r²SCAN run on Ni5Ga3 (Cmmm), (010) surface, ending in half a plane of Ni over Ga finished: surface energy = 1.9 J/m²